Calculated properties

With rSCAN, we obtain for ordered ScTe0.5S0.5 [P4/mmm] a DOS within ~0.2 eV of EF of 0.664 states/eV per atom and an average electron speed at the Fermi level of 5.655 10⁵ m/s.

Calculations on Ag2In2SiS6 [Cc] with r²SCAN+SOC yield a Seebeck coefficient S of the undoped material in its most conductive direction at 900 K of -750 μV K⁻¹, a S (undoped, second-best conducting axis, 900 K) of -728 μV K⁻¹ and an undoped Seebeck coefficient along the third-best conducting direction at 900 K of -629 μV K⁻¹.

Calculations on Cl on O's site in YSc3O6 [Ia-3] with HSE06 (remark: further charges may be stable) yield a zero-phonon line (ZPL) for hole capture at q = 0 of 4.86 eV, a reorganization energy for hole capture by the q = 0 defect of 1.17 eV, a mean phonon energy ħω for hole capture at q = 0 of 59 meV, a lower bound to the Huang-Rhys S factor for hole capture at a centre in charge state 0 of 19.7, a classical energy barrier for hole capture by multiphonon emission at charge 0 of 2.93 eV and an Eem (radiative h⁺ capture, initial charge 0) of 3.70 eV.

Calculations on BaCdPo2 [Pnma] with HSE06+D3 yield a volume per atom of 36.0 Å^3/atom.

With r²SCAN+rVV10, we obtain for Sr6PtBi2 [P-62m] a density of 5.85 g/cm³.

Calculations on BaCa2Ga4 [Immm] with SevenNet-0 (machine-learned potential) (remark: without LO-TO splitting) yield a maximum zone-center phonon frequency (no LO-TO splitting) of 157 1/cm.

Calculations on Co2CuAl3 [P4/mmm] with r2SCAN yield an enthalpy of formation of -0.44 eV/atom.

With r²SCAN+rVV10, we obtain for Rb3TlAs2 [Ibam] an enthalpy of formation of -0.45 eV/atom.